Calculated properties

Task: estimate the HSE06 result for PbZn3Se2Te2 (Cm).
Answer: volume of the unit cell 472.9 Å³, number of formula units Z 2 and volume per atom 29.55 Å³

Task: estimate the PBE result for Mg4SeTe3 (P3m1).
Answer: volume of the unit cell 259.9 Å³, number of atoms in the cell 8 and volume per atom 32.48 Å³

Q: What does r2SCAN+rVV10 give for Zr4NbMo12SbO48 (P31m)?
A: The volume of the unit cell (66 atoms) is 994.6 Å³.

Task: estimate the PBEsol result for TaCoSi (Cmcm).
Answer: volume of the unit cell 155.8 Å³, number of atoms in the cell 12 and volume per atom 12.99 Å³

Task: estimate the r2SCAN+rVV10 result for beta-Ge3N4 (P63/m).
Answer: volume of the unit cell (14 atoms) 171.6 Å³ and volume per atom 12.26 Å³

Q: What does PBEsol give for Cd2Zn8Se7STe2 (C2)?
A: The volume of the unit cell (40 atoms) is 967.2 Å³.

Q: What does r²SCAN give for Ag12InSn2 (I4/m)?
A: The volume of the unit cell is 551.7 Å³, the number of atoms in the cell is 30 and the volume per atom is 18.39 Å³.

Q: What does r²SCAN give for MoRu3 (P63/mmc)?
A: The volume of the unit cell (8 atoms) is 111.8 Å³ and the volume per atom is 13.97 Å³.

Q: What does r2SCAN+D3(BJ) give for Hf2ZrSnSe8 (P3m1)?
A: The volume of the unit cell is 307.1 Å³ and the number of atoms in the cell is 12.

Task: estimate the HSE06 result for Hf3Sn (Pm-3m).
Answer: volume of the unit cell 87.05 Å³ and number of formula units Z 1

Task: estimate the PET-MAD (a learned potential that was trained on r2SCAN), at its own relaxed structure and not DFT's result for antifluorite Na2Te.
Answer: volume of the unit cell (Z = 4) 383.6 Å³

Q: What does r²SCAN give for VSe (P63/mmc) (remark: not the ground state)?
A: The volume of the unit cell is 77.07 Å³ and the number of formula units Z is 2.

Task: estimate the HSE06 result for Ag4ZnCdSi2S4Se4 (P1).
Answer: volume of the unit cell 373.2 Å³ and number of formula units Z 1

Task: estimate the PBEsol result for Ca3Y3AsP2S3 (Cm).
Answer: volume of the unit cell (24 atoms) 546.5 Å³ and volume per atom 22.77 Å³

Task: estimate the r²SCAN result for BaPd6Al12 (R-3m).
Answer: volume of the unit cell (hexagonal axes) 992.9 Å³, number of formula units Z 3 and volume per atom 17.42 Å³

Task: estimate the MACE-MPA-0 (machine-learned potential) result for C40 TaSi2 (P6422).
Answer: volume of the unit cell 130.2 Å³ and number of formula units Z 3